formula	space group	system	method	result
Ba3HfTi2O9	P-3m1	-	MACE-MPA-0 (machine-learned potential)	shear modulus (Hill average) 98.88 GPa; Young's modulus (Hill average) 246.9 GPa; elastic constant C11 300.9 GPa; elastic constant C12 99.48 GPa; elastic constant C13 92.09 GPa; elastic constant C33 302.4 GPa
Li3BaCuSe3	Pmma	-	HSE06	calculated least direct gap 1.90 eV
Tl3AsTe3	P1	-	HSE06	calculated least direct gap 1.03 eV
BiSbSTe2	R3m	sheet, 2 layers	LDA	cleavage energy 0.38 J/m2